[GGA-PBEsol] monoclinic La6Sb3Se2S in C2/m, +3% axial strain in the [010] direction: density of states within about 0.4 eV of the Fermi level = 0.479 states/eV per atom, energy relative to the unstrained cell = 12.29 meV/atom, uniaxial stress, positive in tension = 4.083 GPa
[v2-sregTM] trigonal Ca3AuAl3Ge2 in P31m, neutral boron in an interstitial position (B_i), simulation box of 27 atoms: density of states within about 0.4 eV of the Fermi level = 0.265 states/eV per atom